DFT results

* Ca2BeI6 in Cm: r²SCAN+rVV10 total magnetic moment 0.00 μB/formula unit
* VPt3 in P6_3/mmc: HSE (remark: other calculations of this phase find no net moment) net moment per formula unit 1.12 μB
* K2LiTlCl6 in Fm-3m: r²SCAN+rVV10 total magnetic moment per formula unit 0.00 μ_B
* ScAuAl in P-62c: r²SCAN total magnetic moment per formula unit 0.00 μ_B
* Cs2CaMgCl6 in P4/mmm: r²SCAN+rVV10 total spin moment 0.00 μB/formula unit
* FeTaNbO6 in P4_2nm: r²SCAN+U magnetic moment 0.00 μB/formula unit
* ZnBeO2 in Pna21: HSE net magnetic moment 0.00 μB/formula unit
* Tl2BaTe2 in P-3m1: r²SCAN+rVV10 total spin moment 0.00 μB/formula unit